compound; symmetry; case; functional; remark; result
Rb2AuAs; Cmcm; -; r²SCAN+rVV10; -; V/N 32.0 A^3/atom
MgPdNiIn; F-43m; -; SCAN; doubtful: it includes the strain energy of another functional's geometry; enthalpy of formation -0.44 eV atom⁻¹
Mg₆GaO₈; Fm3̄m, cubic; neutral Mg vacancy, Mg-rich regime; r²SCAN; -; E_form 8.46 eV
orthorhombic LaGaO₃(001) deposited on orthorhombic perovskite CaMnO₃(001); -; -; r²SCAN+rVV10 with HSE06 band edges; -; "valence band offset ΔE_v (positive if lower in the substrate) -0.0476 eV; conduction band offset ΔE_c (positive if lower in the substrate) 3.55 eV"
NH₄At; Imm2, orthorhombic; ε_biax = +2% in the (001) plane, all other strains zero; HSE06; -; calculated E_g 3.84 eV
thallium(III) sulfide (Tl₂S₃); Cc, monoclinic; (010)-oriented surface; r²SCAN+rVV10; -; surface IP 4.31 eV
Ba₈Bi₄H₂O; I4/mmm, tetragonal; holes; r²SCAN with spin–orbit coupling; The undoped crystal's own electrons and holes change the coefficient by 10 μV/K or more up to 10¹⁸ per cm³ at 600 K and up to 10¹⁹ at 900 K, and the second set's often at heavier doping and lower temperature too. Those values hang on the gap, and on giving electrons and holes the same relaxation time. r2SCAN usually makes a gap too narrow; "Seebeck coefficient α for a doping density of 1e+18/cm³ at 900 K 87 μV K⁻¹; Seebeck coefficient α for a doping density of 1e+19/cm³ at 900 K 226 μV K⁻¹; Seebeck coefficient α for a doping density of 1e+20/cm³ at 900 K 138 μV K⁻¹"
gallium diiodide (GaI₂); C2/m, monoclinic; -; r²SCAN+rVV10; -; "effective mass of electrons at an angle of 3° to the normal of the (100) plane 0.26 m_0; electron effective mass along a direction 3° from [001] 0.41 m_0; electron effective mass along [010] 0.64 m_0"
NaBaBO₃(110) surface; C2/m, monoclinic; -; r²SCAN; -; surface energy 0.73 J m⁻²
P41212 TeO2(110) on Pmn21 Ag3AsS4(010); -; -; r²SCAN+rVV10; -; "W_sep 0.430 J m⁻²; shortest interatomic distance across the interface 2.46 Å; potential step due to the interface dipole -0.507 eV"
MgCoNi2B; P4/mmm; -; GGA-PBEsol; -; lowest zone-center optical phonon frequency (negative if imaginary) 87.92 cm⁻¹
ZnMn₂S₄; Fd3̄m, cubic; -; r²SCAN; -; "Zn–S nearest-neighbor distance 2.33 Å; Mn–S nearest-neighbor distance 2.45 Å"
nickel metavanadate (NiV₂O₆); C2/c, monoclinic; -; r²SCAN+U; the magnetic order is undecided; magnetic moment 0.22 μ_B/atom
Pd4BiAs; C2/c; -; r²SCAN; -; density of states at the Fermi energy 0.48 per eV per atom
Zr₇Pt₃; P6₃mc, hexagonal; neutral Pt vacancy, Pt-rich regime; r²SCAN; -; E_form 3.69 eV
K₃ReH₆; Fm3̄m, cubic; -; r²SCAN; -; "E above hull 160 meV/atom; cohesion energy 2.55 eV atom⁻¹; volumetric mass density 3.30 g/cm3; formation enthalpy with spin-orbit coupling -0.131 eV atom⁻¹"